First-principles data

Formula & Symmetry & Theory & Result \\
\hline
lead yttrium copper sulfide (PbYCuS3) & Pnma & DFT-r2SCAN & strongest infrared line 182 cm-1; strongest infrared line's intensity 817 km/mol; total infrared intensity 3248 km/mol; highest polar longitudinal frequency 306 cm-1 \\
palladium copper germanide (Pd2Cu6Ge) & C2/m & DFT-r2SCAN & quadrupole coupling size (Ge) 50.3 MHz; highest NQR line (Ge) 8.19 MHz \\